DFT results

1. SbB2N3 (space group P6_3/mcm): rev-vdW-DF2 unit cell volume (12 atoms) 129.8 Å³